Computed values

Crystal & Space group & Functional & Result \\
\hline
InAuSi & I4mm, no. 107 & PBEsol & unit-cell volume 114.4 Å³; number of atoms in the cell 6 \\
Zn2SbP2I & C2/c & r2SCAN+rVV10 & unit cell volume 564.2 Å³; number of formula units Z 4 \\
MgSbAs & Pna21, no. 33 & PBEsol & conventional cell volume (Z = 4) 367.6 Å³ \\
AlTlCs2F6 & Fm-3m, no. 225 & r2SCAN+rVV10 & volume of the conventional unit cell (Z = 4) 721.6 Å³ \\
NaLaSi4 & P-3m1 & r2SCAN & unit cell volume (6 atoms) 134.2 Å³ \\
SnAl2GaIrSc3Ge & Ima2, no. 46 & r2SCAN & conventional cell volume 663.0 Å³; number of formula units Z 4 \\
Al2InAs3 & Imm2, no. 44 & GFN1-xTB (tight binding) & unit cell volume 273.8 Å³; number of formula units Z 2 \\
CoTa3S6 & P6322 & PBEsol & conventional cell volume 319.9 Å³; number of formula units Z 2 \\
Ga2Ti3B4 & P-3m1, no. 164 & r2SCAN & conventional cell volume 102.5 Å³; number of atoms in the cell 9 \\
Cs2Ag3Cu3Ge8Si6S24 & R3 & r2SCAN+rVV10 & unit cell volume (hexagonal axes, 138 atoms) 3093 Å³ \\
Y2IO6Cl & P21212 & r2SCAN & volume of the unit cell (40 atoms) 580.4 Å³ \\
Ga3Cu3Te2I8 & C222, no. 21 & HSE06+D3 & volume of the unit cell (Z = 2) 1017 Å³ \\
Au4YLa3Ge4 & C2/m, no. 12 & r2SCAN & volume of the conventional unit cell 560.1 Å³; number of atoms in the cell 24 \\
L12 Pd3Fe & - & r2SCAN & unit cell volume (Z = 1) 57.52 Å³ \\
Hg2TeSe & P-4m2, no. 115 & PBE & unit cell volume 136.6 Å³; number of formula units Z 1; volume per atom 34.16 Å³ \\
Cu3Pt & Pm-3m, no. 221 & PW91 & unit cell volume (Z = 1) 52.20 Å³ \\
Mg2BaO3 & Immm, no. 71 & rMS-RPBEl & unit cell volume (12 atoms) 164.0 Å³ \\
Sn4Cu4Sr3 & Immm, no. 71 & r2SCAN & conventional cell volume (22 atoms) 544.5 Å³ \\
wurtzite GaAs & P63mc & GFN1-xTB (tight binding) & volume of the unit cell 96.23 Å³; number of atoms in the cell 4 \\
KPt3(CN)7 & Ama2 & r2SCAN & unit-cell volume 1357 Å³; number of atoms in the cell 72 \\
CuTe & P-3m1, no. 164 & r2SCAN+D4 & volume of the conventional unit cell 94.36 Å³; number of atoms in the cell 4; volume per atom 23.59 Å³ \\
SnTiBa2O6 & Fm-3m, no. 225 & PBEsol & unit cell volume 530.3 Å³; number of atoms in the cell 40; volume per atom 13.26 Å³ \\
BiCs3 & P63/mmc, no. 194 & PET-OMat-S (machine-learned potential) & volume of the conventional unit cell (8 atoms) 472.7 Å³ \\
TiGe2 & Immm & LDA & conventional cell volume (Z = 2) 92.02 Å³ \\
MnTe2 & Pa-3, no. 205 & MACE-MPA-0 (machine-learned potential) & cell volume V 300.1 Å³; number of atoms in the cell 12 \\
YRbOTe & Pmm2, no. 25 & PBEsol & volume of the conventional unit cell 130.4 Å³; number of atoms in the cell 4; volume per atom 32.61 Å³ \\
AlIr2Sr2Si & P4mm, no. 99 & PBEsol & unit cell volume (6 atoms) 137.3 Å³; volume per atom 22.89 Å³ \\
CdSb & Pbca, no. 61 & r2SCAN0 & cell volume 462.9 Å³; number of atoms in the cell 16 \\
Ir3Pb7 & Im-3m & r2SCAN & cell volume 957.2 Å³; number of atoms in the cell 40 \\
V4TaZr3Ge4 & I4mm, no. 107 & SOGGA & unit-cell volume 381.7 Å³; number of atoms in the cell 24; volume per atom 15.91 Å³ \\
LiNa3Br4 & P-43m, no. 215 & PET-OMAD-S (machine-learned potential) & unit cell volume 255.7 Å³; number of formula units Z 1 \\
Ru2CeSi2 & I4/mmm, no. 139 & AM05 & cell volume (10 atoms) 165.0 Å³; volume per atom 16.50 Å³ \\